Simulation summary

- AlInCu2Se4 in I-42m, at 300 K: r²SCAN a-axis κph within one 100 nm crystallite 2.4 W/m·K, grain-interior phonon thermal conductivity parallel to b at 100 nm grain size 2.4 W/m·K, grain-interior phonon thermal conductivity parallel to c at 100 nm grain size 1.8 W/m·K
- BeNa2B2O5 in C2/c, at 600 K: r²SCAN a-axis κph within one 100 nm crystallite 2.0 W/m·K, grain-interior phonon thermal conductivity parallel to b at 100 nm grain size 1.9 W/m·K, grain-interior phonon thermal conductivity parallel to c at 100 nm grain size 1.3 W/m·K
- HfZrS4 in C2/m, at 300 K: r²SCAN+rVV10 a-axis κph within one 100 nm crystallite 1.1 W/m·K, grain-interior phonon thermal conductivity parallel to b at 100 nm grain size 7.0 W/m·K, grain-interior phonon thermal conductivity parallel to c at 100 nm grain size 5.2 W/m·K
- CuMnP2O8 in P2_1/m, at 600 K: r²SCAN+U a-axis κph within one 100 nm crystallite 0.85 W/m·K, grain-interior phonon thermal conductivity parallel to b at 100 nm grain size 2.4 W/m·K, grain-interior phonon thermal conductivity parallel to c at 100 nm grain size 1.8 W/m·K
- TaMg2N3 in Cmc2_1, at 300 K: r²SCAN a-axis κph within one 100 nm crystallite 11 W/m·K, grain-interior phonon thermal conductivity parallel to b at 100 nm grain size 11 W/m·K, grain-interior phonon thermal conductivity parallel to c at 100 nm grain size 19 W/m·K
- erbium(III) chloride in C2/m, at 300 K: r²SCAN+rVV10 a-axis κph within one 100 nm crystallite 1.2 W/m·K, grain-interior phonon thermal conductivity parallel to b at 100 nm grain size 1.2 W/m·K, grain-interior phonon thermal conductivity parallel to c at 100 nm grain size 0.54 W/m·K
- spinel zinc manganite, at 300 K: r²SCAN+U a-axis κph within one 100 nm crystallite 11 W/m·K, grain-interior phonon thermal conductivity parallel to b at 100 nm grain size 11 W/m·K, grain-interior phonon thermal conductivity parallel to c at 100 nm grain size 5.7 W/m·K
- titanite-type CaSi2O5 in C2/c, at 300 K: r²SCAN a-axis κph within one 100 nm crystallite 7.0 W/m·K, grain-interior phonon thermal conductivity parallel to b at 100 nm grain size 7.2 W/m·K, grain-interior phonon thermal conductivity parallel to c at 100 nm grain size 7.7 W/m·K
- Sn2ZrSe4 in Pbam, at 300 K: r²SCAN+rVV10 a-axis κph within one 100 nm crystallite 0.36 W/m·K, grain-interior phonon thermal conductivity parallel to b at 100 nm grain size 0.41 W/m·K, grain-interior phonon thermal conductivity parallel to c at 100 nm grain size 2.5 W/m·K
- ScNi2SbO6 in R3, at 300 K: r²SCAN+U a-axis κph within one 100 nm crystallite 7.1 W/m·K, grain-interior phonon thermal conductivity parallel to b at 100 nm grain size 7.1 W/m·K, grain-interior phonon thermal conductivity parallel to c at 100 nm grain size 7.4 W/m·K
- Be2CaP2 in P-3m1, at 300 K: r²SCAN a-axis κph within one 100 nm crystallite 18 W/m·K, grain-interior phonon thermal conductivity parallel to b at 100 nm grain size 18 W/m·K, grain-interior phonon thermal conductivity parallel to c at 100 nm grain size 11 W/m·K
- cobalt diphosphide in P2_1/c, at 600 K: r²SCAN a-axis κph within one 100 nm crystallite 16 W/m·K, grain-interior phonon thermal conductivity parallel to b at 100 nm grain size 20 W/m·K, grain-interior phonon thermal conductivity parallel to c at 100 nm grain size 18 W/m·K
- jeppeite (potassium hexatitanate), at 300 K: r²SCAN a-axis κph within one 100 nm crystallite 2.0 W/m·K, grain-interior phonon thermal conductivity parallel to b at 100 nm grain size 4.6 W/m·K, grain-interior phonon thermal conductivity parallel to c at 100 nm grain size 3.1 W/m·K
- BFN in P6_3/mmc, at 600 K: r²SCAN+U a-axis κph within one 100 nm crystallite 1.8 W/m·K, grain-interior phonon thermal conductivity parallel to b at 100 nm grain size 1.8 W/m·K, grain-interior phonon thermal conductivity parallel to c at 100 nm grain size 1.7 W/m·K
- SnCrCuS4 in Imma, at 300 K: r²SCAN a-axis κph within one 100 nm crystallite 3.8 W/m·K, grain-interior phonon thermal conductivity parallel to b at 100 nm grain size 3.6 W/m·K, grain-interior phonon thermal conductivity parallel to c at 100 nm grain size 3.1 W/m·K
- ThBaCs2S4 in P2/m, at 300 K: r²SCAN+rVV10 a-axis κph within one 100 nm crystallite 1.3 W/m·K, grain-interior phonon thermal conductivity parallel to b at 100 nm grain size 1.9 W/m·K, grain-interior phonon thermal conductivity parallel to c at 100 nm grain size 0.99 W/m·K
- δ-Ho2Si2O7 in Pnma, at 300 K: r²SCAN a-axis κph within one 100 nm crystallite 2.7 W/m·K, grain-interior phonon thermal conductivity parallel to b at 100 nm grain size 3.9 W/m·K, grain-interior phonon thermal conductivity parallel to c at 100 nm grain size 3.4 W/m·K
- MnSeS in R3m, at 600 K: r²SCAN+rVV10 a-axis κph within one 100 nm crystallite 12 W/m·K, grain-interior phonon thermal conductivity parallel to b at 100 nm grain size 12 W/m·K, grain-interior phonon thermal conductivity parallel to c at 100 nm grain size 0.69 W/m·K
- NaBa2AgO4 in P4/mmm, at 300 K: r²SCAN a-axis κph within one 100 nm crystallite 3.0 W/m·K, grain-interior phonon thermal conductivity parallel to b at 100 nm grain size 3.0 W/m·K, grain-interior phonon thermal conductivity parallel to c at 100 nm grain size 4.2 W/m·K
- MgSe2O5 in Pbcn, at 600 K: r²SCAN a-axis κph within one 100 nm crystallite 1.8 W/m·K, grain-interior phonon thermal conductivity parallel to b at 100 nm grain size 1.3 W/m·K, grain-interior phonon thermal conductivity parallel to c at 100 nm grain size 1.5 W/m·K
- ReDy3O7 in C222_1, at 600 K: r²SCAN a-axis κph within one 100 nm crystallite 1.3 W/m·K, grain-interior phonon thermal conductivity parallel to b at 100 nm grain size 1.6 W/m·K, grain-interior phonon thermal conductivity parallel to c at 100 nm grain size 1.9 W/m·K
- CuCd2P2O8 in P-1, at 300 K: r²SCAN a-axis κph within one 100 nm crystallite 2.8 W/m·K, grain-interior phonon thermal conductivity parallel to b at 100 nm grain size 2.6 W/m·K, grain-interior phonon thermal conductivity parallel to c at 100 nm grain size 2.7 W/m·K
- U3MnRb2O11 in R-3c, at 300 K: r²SCAN+U a-axis κph within one 100 nm crystallite 1.9 W/m·K, grain-interior phonon thermal conductivity parallel to b at 100 nm grain size 1.9 W/m·K, grain-interior phonon thermal conductivity parallel to c at 100 nm grain size 1.8 W/m·K
- Sr2BN2Cl in Pnma, at 600 K: r²SCAN a-axis κph within one 100 nm crystallite 0.89 W/m·K, grain-interior phonon thermal conductivity parallel to b at 100 nm grain size 1.5 W/m·K, grain-interior phonon thermal conductivity parallel to c at 100 nm grain size 0.81 W/m·K